| crystal | space group | system | functional | result |
|---|---|---|---|---|
| CeTcPH | P4/nmm, tetragonal | - | r2SCAN | total magnetic moment per atom 0.24 μB/atom |
| Ta₈Co | I4/mmm, tetragonal | -2% biaxial strain in the (001) plane | PBEsol+DMFT | computed E_gap 0.00 eV |
| L12 VRh₃ | - | - | HSE12 | lowest ω_opt(Γ) (< 0 if imaginary) 122.7 cm-1 |
| Ba2PtAg3In4 | P-4m2 | - | r2SCAN | main component Vzz of the EFG tensor at Ba -1.31 ×10²¹ V/m²; Ba-site field-gradient asymmetry parameter 0.20; magnitude of CQ(Ba) 7.48 MHz; highest NQR transition frequency for Ba 3.76 MHz |
| InAlTe3 | Cc | - | r²SCAN+rVV10 and r²SCAN | elastic stiffness C44 16.9 GPa; elastic stiffness C55 11.3 GPa; elastic stiffness C66 18.8 GPa; elastic stiffness C15 5.2 GPa; elastic stiffness C25 -6.2 GPa; elastic stiffness C35 -4.3 GPa |
| AgTeF₆ | P-31c, trigonal | - | r2SCAN | main component Vzz of the EFG tensor at Ag -1.96 ×10²¹ V/m²; Ag-site field-gradient asymmetry parameter 0.00; main component Vzz of the EFG tensor at Te -0.41 ×10²¹ V/m²; Te-site field-gradient asymmetry parameter 0.00; main component Vzz of the EFG tensor at F 16.9 ×10²¹ V/m²; F-site field-gradient asymmetry parameter 0.05 |
| Ca₂SnVO₆ | P2₁/c, monoclinic | at 300 K | r²SCAN+U | ω at 50% κph accumulation (100 nm grains) 97 cm-1; ω at 90% κph accumulation (100 nm grains) 268 cm-1 |
| NaBa₂AgO₄ | P4/mmm, tetragonal | - | HSE06 | computed E_gap 2.38 eV |
| Ag₄Au₅Ga | P-1, triclinic | - | r2SCAN | main component Vzz of the EFG tensor at Ga 1.58 ×10²¹ V/m²; Ga-site field-gradient asymmetry parameter 0.47; magnitude of CQ(Ga) 6.51 MHz; highest NQR transition frequency for Ga 3.38 MHz |
| Al₃PSb₂ | Imm2, orthorhombic | +3% biaxial strain in the (001) plane | PET-OMat-S (machine-learned potential) | strain energy Es 12.67 meV atom⁻¹; mean in-plane stress (negative in compression) 2.443 GPa |
| AgHg₂AlSe₄ | I-42m, tetragonal | - | r2SCAN | volume per atom 27.0 Å3/atom |
| Y₂MnO₄(AsO₄) | I-4m2, tetragonal | at 300 K | r²SCAN+U | size of cubic forces relative to harmonic forces in per cent for classical thermal motion 16; four-phonon share of heat-carrying phonon scattering in per cent 6; Wigner coherence term as a percentage of total κL 4 |